r2SCAN+rVV10 gives BaHg in Pm-3m, No. 221 a unit cell volume (2 atoms) of 69.90 Å³ and a volume per atom of 34.95 Å³.